At the HSE06 with spin-orbit coupling level, B2 Ba5 Be1 N6 (space group I4/mmm, no. 139) shows a theoretical bandgap energy of 2.23 eV.
According to r2SCAN, the (001) surface of NdPaC2 (space group I41/amd) has a workfunction of 2.97 eV.
According to r2SCAN, K1 P3 Zn4 (space group R-3m, no. 166) has a formation enthalpy of -0.41 eV per atom.
At the r²SCAN+rVV10 level, Sb1 Se6 Tl5 (space group C2/m, no. 12) shows a CIE 1976 lightness of 75, a CIELAB a* of -1, a CIELAB yellow-blue coordinate b* of -2 and a chroma (C*ab) of 2.
At the r²SCAN+rVV10 with HSE06 band edges level, a nickel atom occupying a magnesium lattice site in Cd2 Hg1 Mg1 S4 (space group I-42m, no. 121) shows a transition level ε(+1/0) measured from the VBM of 0.63 eV, a transition level ε(+1/0) measured down from the CBM of 1.59 eV, a transition level ε(0/-1) measured from the VBM of 2.15 eV and a transition level ε(0/-1) measured down from the CBM of 0.06 eV.
According to r2SCAN, Cl5 H3 Ir1 K2 N1 (space group Pnma, no. 62) has an electron occupation of the 3p subshell per potassium atom of 6.0, an occupied K 3p band center relative to the valence band maximum of -12.96 eV, an electron occupation of the 5d subshell per iridium atom of 7.4, an occupied Ir 5d band center relative to the valence band maximum of -1.98 eV, an electron occupation of the 2p subshell per nitrogen atom of 4.2 and an occupied N 2p band center relative to the valence band maximum of -7.29 eV.
At the r2SCAN level, Cu1 Pd6 W1 (space group P4/mmm, no. 123) shows a Drude plasma energy ħΩ_p of 3.25 eV, a root-mean-square Fermi velocity of 3.73 ×10⁵ m/s, a ρ0 × λ of 19.6 ×10⁻¹⁶ Ω m², a lowest free-carrier plasma energy of 3.03 eV, a maximum Drude plasma frequency of 3.36 eV and a resistivity × MFP along the best axis of 19.4 ×10⁻¹⁶ Ω m².
According to PET-OMAD-S (machine-learned potential), Pd12InSn2 (space group I4/m) has a lowest zone-center optical phonon frequency (negative if imaginary) of 99.34 cm-1.
According to PET-OMAD-S (machine-learned potential), Cr1 Ta3 Zr2 (space group R-3m, no. 166) has an atomic volume of 18.4 Å3/atom.
At the MACE-MPA-0 (machine-learned potential) level, Cu4 Hf1 Zr1 (space group F-43m, no. 216) shows a K0 of 119 GPa.
According to r2SCAN, VSn2 on Ge(110) has an interface energy per unit area of 0.81 J/m2.
At the r²SCAN with hybrid band edges level, the interface between Hf0.9Nb0.1O2.05 and GaN (remark: a learned potential made the glass; this method failed a lab check: barrier for electrons) shows a CBO (insulator relative to the semiconductor) of 1.754 eV.
At the r2SCAN level, minrecordite (CaZn(CO3)2) (T = 600 K) shows a cutoff frequency for 50% of the phonon heat transport of 78 cm-1 and a cutoff frequency for 90% of the phonon heat transport of 217 cm-1.
At the HSE12 level, GaAl2B2P5 (space group Imm2) (on the lattice of GaAl2B2As5) shows a theoretical bandgap energy of 1.77 eV.
At the r2SCAN level, O6 Sr3 Te1 (space group P21/c, no. 14) shows a highest lattice vibrational frequency of 710 cm-1, a highest long-wavelength LO phonon frequency ωLO of 710 cm-1, a phonon band centre of 313 cm-1, a first-moment Debye temperature of 600 K, a widest phononic band gap of 93 cm-1 and a zero-point vibrational energy (ZPVE) of 58.1 meV/atom.
According to r2SCAN, C8 Sc6 W1 Zr2 (space group R-3, no. 148) has a density of 5.36 g/cc, an energy above the lowest-energy combination of other phases of 58 meV/atom, a cohesive energy per atom of 6.78 eV per atom and a D(EF) of 0.15 per eV per atom.